First-principles data

formula; symmetry; method; result
GaAgNBr; No. 160; GGA-PBEsol; unit cell volume (hexagonal axes, Z = 3) 203.1 Å³
WMo2; Cmcm; PET-OMAD-S (machine-learned potential); "unit cell volume (12 atoms) 185.4 Å³; volume per atom 15.45 Å³"
WMoS4; No. 187; vdW-DF2; unit cell volume (6 atoms) 120.3 Å³
Fe4RuHf; No. 216; HSE; "unit cell volume 338.3 Å³; number of atoms in the cell 24"
tetragonal YSi2; -; TM; "unit cell volume 223.7 Å³; number of formula units Z 4"
HgLi3; No. 225; PBE+D3(BJ); unit cell volume (16 atoms) 257.8 Å³
Sc2AsPO6; R3m; GGA-PBEsol; "unit cell volume (hexagonal axes, Z = 3) 426.1 Å³; volume per atom 14.20 Å³"
rock salt SrO; -; rev-vdW-DF2; unit cell volume (8 atoms) 137.8 Å³
Cd2TeS; P4/mmm; r²SCAN; "unit cell volume 97.77 Å³; number of atoms in the cell 4"
Pb7Se6Te; R3m; MACE-MPA-0 (machine-learned potential); unit cell volume (hexagonal axes, Z = 3) 1687 Å³
Al2Ga2B3As7; No. 119; LDA; "unit cell volume (28 atoms) 507.3 Å³; volume per atom 18.12 Å³"
Cu2SrP2; No. 139; r²SCAN; "unit cell volume 166.3 Å³; number of formula units Z 2"